Simulation summary

DFT (PBEsol) predicts that Hg₃SnS₄ (space group P4̄3m) (biaxially strained by +1% in the (001) plane) has a volume of 27.2 Å^3/atom.
DFT (r2SCAN) gives Zn₂Ni₅Sb (space group I4/mmm) a Ni 3d partial density of states at the Fermi level per eV per Ni atom of 0.57, a Zn 3d partial density of states at the Fermi level per eV per Zn atom of 0.015, a Sb 5s partial density of states at the Fermi level per eV per Sb atom of 0.095 and a Sb 5p partial density of states at the Fermi level per eV per Sb atom of 0.31.
r2SCAN+U gives Co₂Fe₃TiP₆O₂₄ (space group R3) an energy above the ground-state hull of 39 meV atom⁻¹ and a crystal density of 3.49 g/cm3.
DFT (r2SCAN) gives Sn₆AgSr₂ (space group Amm2) an EFG Vzz (Ag) of -4.63 ×10²¹ V/m² and an Ag-site field-gradient asymmetry parameter of 0.29.